1. wurtz-stannite Ag2CdGeS4, electron transport: r2SCAN + SOC thermoelectric power at 900 K and a carrier density of 1e+18 cm⁻³ -419 μV/K, thermoelectric power at 900 K and a carrier density of 1e+19 cm⁻³ -230 μV/K, thermoelectric power at 900 K and a carrier density of 1e+20 cm⁻³ -86 μV/K
2. F-43m CdSe(110) on I-42d CuAlTe2(110), fit 4: r2SCAN+rVV10 work of separation (WoS) 0.28 J m-2, distance between the closest film and substrate atoms 2.44 Å, interfacial dipole 0.09 eV
3. Cd2SiS4 (I-42m): Boltzmann equation in r2SCAN average lattice thermal conductivity at 300 K from the Boltzmann transport equation with r2SCAN 4.30 W/(m K), 300 K lattice thermal conductivity (LTC) in the lowest-κ direction from r2SCAN Boltzmann transport calculations 3.74 W/(m K), anisotropy factor κ_lat(max)/κ_lat(min) at T = 300 K from the BTE with the r2SCAN meta-GGA 1.45, average phonon linewidth-to-frequency ratio at 300 K from the Boltzmann transport equation with r2SCAN 1.86 %, r2SCAN BTE coherent share of κ_lat at 300 K 1.57 %
4. Si0.8Al0.2OxNy glass (N/(N+O) = 0.1): DFT-r2SCAN (remark: a learned potential made the glass) per-atom formation energy -2.707 eV atom⁻¹
5. triclinic Ca4P6O19 (P-1, #2), Cl_O center, site 2i at 0.18 0.97 0.44, in the growth that favours it most: r2SCAN with HSE06 band edges formation energy E_f of the defect with charge +1 for a Fermi level at the top of the valence band -1.83 eV, formation energy E_f of the defect with charge 0 for a Fermi level at the top of the valence band 3.36 eV, formation energy E_f of the defect with charge -1 for a Fermi level at the top of the valence band 7.40 eV
6. MgIr2O4 (Fd-3m): r2SCAN, quasi-harmonic to first order mean linear thermal expansion coefficient at 300 K from r2SCAN 4.3 10⁻⁶/K, mean α_L (r²SCAN, 300–1000 K) 5.6 10⁻⁶/K, Grüneisen γ (300 K, r²SCAN) 0.86, (∂P/∂T)_V at 300 K (r2SCAN) 2.30 MPa/K
7. rhombohedral Al6C3N2 (R-3m, #166): HSE06 + SOC intrinsic a-axis thermopower at 300 K -485 μV/K, intrinsic a-axis thermopower at 600 K -256 μV/K, intrinsic a-axis thermopower at 900 K -182 μV/K, undoped c-axis Seebeck coefficient at 300 K -680 μV/K, undoped c-axis Seebeck coefficient at 600 K -405 μV/K, undoped c-axis Seebeck coefficient at 900 K -303 μV/K
8. K2UO4 (Pbam): DFT-r2SCAN splitting of the top two valence bands 0.00 eV